DFT results

- HgBe2Te3 [Cc, no. 9], H in an interstitial position: the study of a defect (r²SCAN+rVV10, against HSE06's band edges) E_form (mid-gap Fermi level, growth conditions favoring the defect) 1.65 eV
- AgScCr2O8·2H2O [P-1], holes: HSE06 + spin-orbit coupling (remark: The holes are so heavy that they may hop rather than move in bands, which the calculation assumes) (S²σ/τ)_max at room temperature 3.9 ×10¹⁰ W/(m K² s), (S²σ/τ)_max at T = 600 K 2.7 ×10¹⁰ W/(m K² s), (S²σ/τ)_max at T = 900 K 2.0 ×10¹⁰ W/(m K² s)
- Zr2ON2 [I4/mmm, no. 139]: r²SCAN mean onsite force constant of the zirconium atoms 396 N/m, mean onsite force constant of the oxygen atoms 193 N/m, mean onsite force constant of the nitrogen atoms 250 N/m
- La4Zn2Ga [R-3m, no. 166]: r²SCAN formation energy from the elements -0.3 eV atom⁻¹
- SrGeSe2 [Pmc21, no. 26]: r²SCAN + spin-orbit coupling (remark: The undoped crystal's own electrons and holes change the coefficient by 10 μV/K or more up to 10¹⁸ per cm³ at 900 K, and the second set's often at heavier doping and lower temperature too. Those values hang on the gap, and on giving electrons and holes the same relaxation time. r2SCAN usually makes a gap too narrow. HSE06 gives these bands a gap of 1.07 eV) intrinsic Seebeck coefficient at 600 K with DOS scattering -633 μV/K, intrinsic Seebeck coefficient at 900 K with DOS scattering -481 μV/K
- Cd2ZnSeTe2 [Cm, no. 8]: GGA-PBEsol wavenumber of the lowest-lying optical phonon at the Brillouin zone centre (negative if imaginary) 38.61 cm⁻¹
- Ta2Mo [Cmcm, no. 63]: r²SCAN (remark: without LO-TO splitting) highest-frequency Γ mode without LO–TO splitting 225 cm⁻¹
- Cs3LiTi7O16 [P1, no. 1], Cs-site vacancy, at (0, 0, 0) on Wyckoff site 1a, growth optimized to form this defect: r²SCAN with HSE06 band edges (remark: further charges may be stable) formation energy (charge +2, Fermi level at VBM) -0.45 eV, formation energy (charge +1, Fermi level at VBM) 0.58 eV, formation energy (charge -1, Fermi level at VBM) 2.52 eV
- Cr2Co21B6 [Fm-3m, no. 225]: r²SCAN + spin-orbit coupling Cr orbital moment for magnetization along the a axis 0.002 μ_B
- Na2CuPd2O6 [C2/m, no. 12]: r²SCAN me* along b 1.3 m_0, electron effective mass along an axis tilted 17 degrees from [101] 1.9 m_0, electron effective mass along an axis tilted 12 degrees from [10−1] 2.9 m_0
- ordered ScAgCuIn0.5Ga0.5 [P-4m2, no. 115], 1/1 SL: HSE12 calculated electronic band gap 0.0 eV
- ordered YPd2Sn0.5Ge1.5 [P-4m2, no. 115]: r²SCAN electric field gradient Vzz at Y 2.97 ×10²¹ V/m², EFG asymmetry parameter η at the Y site 0.27, electric field gradient Vzz at Sn -13.3 ×10²¹ V/m², EFG asymmetry parameter η at the Sn site 0.00
- bismuth diselenide [C2/m, no. 12]: r²SCAN+rVV10 conduction-band density-of-states effective mass 0.51 m_0, effective density of states in the conduction band at room temperature 9.2e+18 cm⁻³, gap to the next-higher conduction band 1.85 eV, effective mass (holes) 0.50 m_0, mdh* 0.97 m_0, Nv at room temperature 2.4e+19 cm⁻³
- FeCrO3 [R-3, no. 148]: r²SCAN+U Pugh's ratio B/G 2.16, longitudinal sound velocity 8.31 km s⁻¹, transverse elastic wave velocity vt 4.44 km s⁻¹, average acoustic velocity 4.96 km s⁻¹, Debye temperature θD 687 K, amorphous limit of the lattice thermal conductivity 2.1 W m⁻¹ K⁻¹
- AgSeS [P2/m, no. 10]: r²SCAN energy width ΔE of the hyperbolic window 0.00 eV, average imaginary part of the interband relative permittivity (800–2500 nm) 7.3
- Ti2CoNi5 [Pbam, no. 55]: r²SCAN + spin-orbit coupling MAE per unit volume 0.090 MJ/m³, magneto-crystalline anisotropy energy E_MCA 0.051 meV per magnetic atom, spin magnetization 0.09 T